Calculations on orthorhombic Ti2AgN [#59] with r2SCAN meta-GGA yield an ε_1 at 633 nm of -2.6 and an imaginary relative permittivity (2nk) at 633 nm of 19. With r2SCAN meta-GGA, we obtain for tetragonal Ca3AgGa2 [#123] an ε_1 at 633 nm of -10 and an imaginary relative permittivity (2nk) at 633 nm of 8.6. Calculations on Ta5Ga4 [P63/mcm] with r2SCAN meta-GGA yield an ε_1 at 633 nm of 0.06 and an imaginary relative permittivity (2nk) at 633 nm of 23. Calculations on orthorhombic PdAg6Au5 [#71] with r2SCAN meta-GGA yield an ε_1 at 633 nm of -12 and an imaginary relative permittivity (2nk) at 633 nm of 6.5. Calculations on monoclinic CuZnSe2 [#8] with r2SCAN meta-GGA yield an ε_1 at 633 nm of -0.16 and an imaginary relative permittivity (2nk) at 633 nm of 1.3. With r2SCAN meta-GGA, we obtain for orthorhombic TaNbW14 [#65] an ε_1 at 633 nm of -0.90 and an imaginary relative permittivity (2nk) at 633 nm of 25. With r2SCAN meta-GGA, we obtain for hexagonal Zr3Pt2In3 [#189] an ε_1 at 633 nm of -1.8 and an imaginary relative permittivity (2nk) at 633 nm of 24. Calculations on triclinic Mg4In5Ga [#2] with r2SCAN meta-GGA yield an ε_1 at 633 nm of -35 and an imaginary relative permittivity (2nk) at 633 nm of 22. With r2SCAN meta-GGA, we obtain for Pd8SnSi2 [C2/m] an ε_1 at 633 nm of -3.8 and an imaginary relative permittivity (2nk) at 633 nm of 18. Calculations on LaRh2Bi3 [Pmc21] with r2SCAN meta-GGA yield an ε_1 at 633 nm of 1.4 and an imaginary relative permittivity (2nk) at 633 nm of 19. Calculations on PrSbTe [P4/nmm] with r2SCAN+rVV10 yield an ε_1 at 633 nm of 3.7 and an imaginary relative permittivity (2nk) at 633 nm of 5.5. Calculations on rhombohedral Ca2LaPd9 [#166] with r2SCAN meta-GGA yield an ε_1 at 633 nm of -5.0 and an imaginary relative permittivity (2nk) at 633 nm of 21. Calculations on HfZr3Au2 [P4mm] with r2SCAN meta-GGA yield an ε_1 at 633 nm of 2.3 and an imaginary relative permittivity (2nk) at 633 nm of 26. Calculations on tetragonal Ag3SbSe4 [#121] with r2SCAN+rVV10 yield an ε_1 at 633 nm of 6.7 and an imaginary relative permittivity (2nk) at 633 nm of 2.8. Calculations on rhombohedral AuSnGeAs [#160] with r2SCAN+rVV10 yield an ε_1 at 633 nm of 3.3 and an imaginary relative permittivity (2nk) at 633 nm of 14. With r2SCAN meta-GGA, we obtain for BaZnGa3 [I4mm] an ε_1 at 633 nm of -3.6 and an imaginary relative permittivity (2nk) at 633 nm of 21. Calculations on tetragonal Mg3Ni4Ga [#139] with r2SCAN meta-GGA yield an ε_1 at 633 nm of -6.4 and an imaginary relative permittivity (2nk) at 633 nm of 12. Calculations on rhombohedral Sr3Ag7In2 [#166] with r2SCAN meta-GGA yield an ε_1 at 633 nm of -15 and an imaginary relative permittivity (2nk) at 633 nm of 11. Calculations on Ca3PtSn3Bi2 [P-62m] with r2SCAN+rVV10 yield an ε_1 at 633 nm of 3.7 and an imaginary relative permittivity (2nk) at 633 nm of 17. With r2SCAN meta-GGA, we obtain for hexagonal YZnIn [#186] an ε_1 at 633 nm of -4.1 and an imaginary relative permittivity (2nk) at 633 nm of 21. With r2SCAN meta-GGA, we obtain for orthorhombic In7Ga5 [#25] an ε_1 at 633 nm of -46 and an imaginary relative permittivity (2nk) at 633 nm of 17. With r2SCAN meta-GGA, we obtain for monoclinic Mg2GaGe [#11] an ε_1 at 633 nm of 22 and an imaginary relative permittivity (2nk) at 633 nm of 17. Calculations on Ti5N3H2 [R-3m] with r2SCAN meta-GGA yield an ε_1 at 633 nm of -3.9 and an imaginary relative permittivity (2nk) at 633 nm of 27. Calculations on Pd2CuZn [P4/mmm] with r2SCAN meta-GGA yield an ε_1 at 633 nm of -8.3 and an imaginary relative permittivity (2nk) at 633 nm of 18. Calculations on tetragonal LaRhGeSi2 [#107] with r2SCAN meta-GGA yield an ε_1 at 633 nm of 0.14 and an imaginary relative permittivity (2nk) at 633 nm of 20. Calculations on orthorhombic La2Rh2In [#71] with r2SCAN meta-GGA yield an ε_1 at 633 nm of 3.4 and an imaginary relative permittivity (2nk) at 633 nm of 17. Calculations on orthorhombic Sc6Ni5Sn [#65] with r2SCAN meta-GGA yield an ε_1 at 633 nm of 3.6 and an imaginary relative permittivity (2nk) at 633 nm of 9.3. With r2SCAN meta-GGA, we obtain for tetragonal YRuRhGa2 [#119] an ε_1 at 633 nm of -1.8 and an imaginary relative permittivity (2nk) at 633 nm of 19. With r2SCAN meta-GGA, we obtain for orthorhombic CaPt2Al5 [#71] an ε_1 at 633 nm of -2.8 and an imaginary relative permittivity (2nk) at 633 nm of 19. Calculations on tetragonal Sr2Pd4Ga3Sn [#115] with r2SCAN meta-GGA yield an ε_1 at 633 nm of -14 and an imaginary relative permittivity (2nk) at 633 nm of 9.8. Calculations on tetragonal LaRuPdGe2 [#119] with r2SCAN meta-GGA yield an ε_1 at 633 nm of -3.0 and an imaginary relative permittivity (2nk) at 633 nm of 17. With r2SCAN meta-GGA, we obtain for YZn2Sn2 [Cmcm] an ε_1 at 633 nm of -4.4 and an imaginary relative permittivity (2nk) at 633 nm of 29.